{"compound": "GaAlO2", "space_group": "Pna21", "method": "DFT-r2SCAN", "cell volume V [Å³]": 227.7, "number of formula units Z": 4}
{"compound": "PbGeSi14", "space_group": "P-4m2", "method": "DFT-PBEsol", "cell volume V [Å³]": 337.9, "number of atoms in the cell": 16}
{"compound": "BeICl", "space_group": "Pbam", "method": "r2SCAN+rVV10", "cell volume V [Å³]": 361.4, "number of atoms in the cell": 12}
{"compound": "KNaB2C2N2H6", "space_group": "P-3m1", "method": "DFT-HSE06", "cell volume V (14 atoms) [Å³]": 194.2, "volume per atom [Å³]": 13.87}
{"compound": "Na2LiAlH6", "space_group": "Fm-3m", "method": "SevenNet-l3i5 (machine-learned potential)", "cell volume V (40 atoms) [Å³]": 399.1, "volume per atom [Å³]": 9.976}
{"compound": "Hf2NbGa", "space_group": "Cmcm", "method": "r2SCAN+SOC", "cell volume V [Å³]": 302.3, "number of formula units Z": 4}
{"compound": "AgZn", "space_group": "Fd-3m", "method": "DFT-PBEsol", "cell volume V [Å³]": 246.1, "number of atoms in the cell": 16}
{"compound": "ZrB", "space_group": "Cmcm", "method": "DFT-r2SCAN", "cell volume V (8 atoms) [Å³]": 108.5, "volume per atom [Å³]": 13.56}
{"compound": "UCu2", "space_group": "Cmcm", "method": "SevenNet-0 (machine-learned potential)", "cell volume V [Å³]": 198.9, "number of formula units Z": 4}
{"compound": "GeGaF5", "space_group": "C2/c", "method": "DFT-PBEsol", "cell volume V [Å³]": 382.1, "number of atoms in the cell": 28}
{"compound": "CdHfO3", "space_group": "R3c", "method": "SevenNet-0 (machine-learned potential)", "cell volume V (hexagonal axes, Z = 6) [Å³]": 393.1, "volume per atom [Å³]": 13.10}
{"compound": "BaLu2Te4", "space_group": "Pnma", "method": "r2SCAN+rVV10", "cell volume V (28 atoms) [Å³]": 949.2}
{"compound": "SrGe2S2", "space_group": "P-3m1", "method": "DFT-r2SCAN", "cell volume V [Å³]": 133.3, "number of atoms in the cell": 5}
{"compound": "CrMoN2", "space_group": "P-1", "method": "DFT-r2SCAN", "cell volume V [Å³]": 151.7, "number of atoms in the cell": 16, "volume per atom [Å³]": 9.480}
{"compound": "anatase HfO2", "space_group": "I41/amd", "method": "PET-OMAD-S (machine-learned potential)", "cell volume V [Å³]": 165.5, "number of formula units Z": 4}
{"compound": "Ba4As2Se", "space_group": "Cc", "method": "DFT-r2SCAN", "cell volume V (Z = 4) [Å³]": 993.7}
{"compound": "GeBi3GaSe7", "space_group": "P3m1", "method": "rVV10", "cell volume V [Å³]": 328.7, "number of formula units Z": 1, "volume per atom [Å³]": 27.39}
{"compound": "Mo3Ru4Al", "space_group": "Cmmm", "method": "DFT-PBEsol", "cell volume V [Å³]": 224.7, "number of atoms in the cell": 16}
{"compound": "In2GaAlSe6", "space_group": "P-6m2", "method": "SevenNet-l3i5 (machine-learned potential)", "cell volume V [Å³]": 256.1, "number of atoms in the cell": 10}
{"compound": "MgCd3Hg2Se6", "space_group": "P3m1", "method": "HISS+SOC", "cell volume V (12 atoms) [Å³]": 337.6}
{"compound": "Ra2BiNbO6", "space_group": "R-3", "method": "DFT-HSE06", "cell volume V (hexagonal axes) [Å³]": 484.8, "number of formula units Z": 3, "volume per atom [Å³]": 16.16}
{"compound": "Ca2RhAgN", "space_group": "P4/mmm", "method": "DFT-PBEsol", "cell volume V (5 atoms) [Å³]": 93.18}
{"compound": "Mg2SSe", "space_group": "P-4m2", "method": "SevenNet-l3i5 (machine-learned potential)", "cell volume V [Å³]": 99.94, "number of atoms in the cell": 4}
{"compound": "K2Mn4O9", "space_group": "P42/m", "method": "PBE+U", "cell volume V [Å³]": 478.2, "number of atoms in the cell": 30}
{"compound": "ScRh2Te4", "space_group": "C2/m", "method": "DFT-r2SCAN", "cell volume V [Å³]": 347.8, "number of atoms in the cell": 14}
{"compound": "Pb2Si3C3Sn2", "space_group": "R3m", "method": "DFT (LDA)", "cell volume V (hexagonal axes, 30 atoms) [Å³]": 531.0}
{"compound": "Mo6GaSb", "space_group": "Pm-3", "method": "DFT-r2SCAN", "cell volume V [Å³]": 126.3, "number of atoms in the cell": 8}
{"compound": "AgCd2AlS4", "space_group": "I-42m", "method": "DFT-r2SCAN", "cell volume V (Z = 2) [Å³]": 372.2, "volume per atom [Å³]": 23.27}
{"compound": "SnSi", "space_group": "P63mc", "method": "GFN1-xTB (tight binding)", "cell volume V [Å³]": 109.9, "number of atoms in the cell": 4}
{"compound": "Pt2CuGa", "space_group": "P4/mmm", "method": "MACE-MPA-0 (machine-learned potential)", "cell volume V [Å³]": 57.24, "number of formula units Z": 1}
{"compound": "Pb2TiSnO6", "space_group": "P4/mmm", "method": "DFT-PBEsol", "cell volume V [Å³]": 127.8, "number of formula units Z": 1}
{"compound": "Lu2O3", "space_group": "R-3c", "method": "r2SCAN+D3(BJ)", "cell volume V (hexagonal axes, Z = 6) [Å³]": 404.5}